Calculated properties

NiRuRh in Imm2, #44 by r²SCAN => Vzz(Ni) -1.90 ×10²¹ V/m², electric field gradient asymmetry η at the nickel nucleus 0.73, Ni quadrupolar coupling constant CQ (absolute value) 7.46 MHz, max. NQR freq. (Ni) 4.05 MHz, Vzz(Ru) -1.84 ×10²¹ V/m², electric field gradient asymmetry η at the ruthenium nucleus 0.98
Ba3FeN3 in P63/m, #176 by r²SCAN => Vzz(N) -1.06 ×10²¹ V/m², electric field gradient asymmetry η at the nitrogen nucleus 0.25, N quadrupolar coupling constant CQ (absolute value) 0.525 MHz, max. NQR freq. (N) 0.426 MHz